Calculated properties

- NaLiSc2S4 [P4/mmm, no. 123]: AM05 volume of the conventional unit cell 143.0 Å³, number of formula units Z 1, volume per atom 17.87 Å³
- europium dicarbide [I4/mmm, no. 139]: DFT (r2SCAN) volume of the conventional unit cell (Z = 2) 100.2 Å³
- RbNb2O4 [Cmc2_1, no. 36]: DFT (PBEsol) volume of the conventional unit cell 421.7 Å³, number of atoms in the cell 28
- CaZnSn4 [Immm]: DFT (r2SCAN) volume of the conventional unit cell 313.8 Å³, number of formula units Z 2, volume per atom 26.15 Å³
- YLuPdZnO6 [R3, no. 146]: B3PW91 volume of the conventional unit cell (hexagonal axes) 356.8 Å³, number of formula units Z 3, volume per atom 11.89 Å³
- cesium lithium sulfate [Pnma, no. 62]: rVV10 volume of the conventional unit cell 448.8 Å³, number of atoms in the cell 28
- Cr3RhP4 [Pm]: DFT (r2SCAN) volume of the conventional unit cell 109.7 Å³, number of atoms in the cell 8
- zinc-blende beryllium sulfide: PET-MAD-S 1.6 (machine-learned potential) volume of the conventional unit cell (8 atoms) 115.5 Å³
- Sc5O4N2 [Cmcm, no. 63]: DFT (r2SCAN) volume of the conventional unit cell (44 atoms) 494.6 Å³
- C6O2Cl4 [P21/c]: r²SCAN+D4 volume of the conventional unit cell 400.8 Å³, number of formula units Z 2, volume per atom 16.70 Å³
- HgPtS2 [P2_1/c, no. 14]: hybrid DFT (HSE06) volume of the conventional unit cell 170.6 Å³, number of formula units Z 2, volume per atom 21.32 Å³
- low-temperature Na2Ti3Cl8: DFT (r2SCAN) volume of the conventional unit cell (hexagonal axes, 39 atoms) 835.3 Å³
- Ba4Ag3Sn [Pmm2, no. 25]: DFT (r2SCAN) volume of the conventional unit cell (Z = 1) 299.8 Å³
- V3Pd6Zn2Cd [Cmmm, no. 65]: HSEsol volume of the conventional unit cell (Z = 2) 335.5 Å³
- SmH2Br [R-3m, no. 166]: r²SCAN+rVV10 volume of the conventional unit cell (hexagonal axes, 24 atoms) 397.7 Å³
- AlGa2PAs2 [Imm2]: PET-OMat-S (machine-learned potential) volume of the conventional unit cell 272.5 Å³, number of formula units Z 2, volume per atom 22.71 Å³
- Rh2CuAl3 [P3m1, no. 156]: PET-MAD-S 1.6 (machine-learned potential) volume of the conventional unit cell 83.94 Å³, number of formula units Z 1
- MoPtS3Se [Pm, no. 6]: r²SCAN+rVV10 volume of the conventional unit cell 123.5 Å³, number of formula units Z 1, volume per atom 20.58 Å³
- CuAuS [Cmcm, no. 63]: DFT (r2SCAN) volume of the conventional unit cell 222.7 Å³, number of formula units Z 4
- CrWMo2S8 [Cmcm, no. 63]: HSE06+D3 volume of the conventional unit cell 793.4 Å³, number of formula units Z 4
- A15 Nb3Os [Pm-3n]: DFT (r2SCAN) volume of the conventional unit cell 136.4 Å³, number of atoms in the cell 8
- Ca2RuRhO6 [C2/m, no. 12]: mBEEF volume of the conventional unit cell (Z = 2) 225.1 Å³
- FeTaTe4 [C2/m, no. 12]: r²SCAN+rVV10 volume of the conventional unit cell (24 atoms) 615.4 Å³, volume per atom 25.64 Å³
- Ta2Ni3 [P4/nmm, no. 129]: DFT (r2SCAN) volume of the conventional unit cell (10 atoms) 134.4 Å³
- TlAlF4 [I4/mcm]: DFT (PBEsol) volume of the conventional unit cell 328.9 Å³, number of formula units Z 4
- RhCu5 [R32, no. 155]: PET-OMAD-S (machine-learned potential) volume of the conventional unit cell (hexagonal axes) 212.2 Å³, number of formula units Z 3
- Sr3AuN [Pm-3m]: PET-OMAD-S (machine-learned potential) volume of the conventional unit cell (5 atoms) 132.7 Å³, volume per atom 26.55 Å³
- TiNb2MoN4 [P3m1, no. 156]: DFT (r2SCAN) volume of the conventional unit cell (8 atoms) 82.85 Å³, volume per atom 10.36 Å³
- Tl2BiSbS4 [C2/m, no. 12]: DFT (PBEsol) volume of the conventional unit cell 407.5 Å³, number of atoms in the cell 16, volume per atom 25.47 Å³
- TiFeRhGa [F-43m, no. 216]: DFT (r2SCAN) volume of the conventional unit cell (16 atoms) 209.9 Å³
- Tl4CdHgTe4 [P2/m, no. 10]: DFT (PBEsol) volume of the conventional unit cell 335.7 Å³, number of atoms in the cell 10
- Ta4V4Pd [Cm, no. 8]: PET-OMat-S (machine-learned potential) volume of the conventional unit cell (Z = 2) 285.0 Å³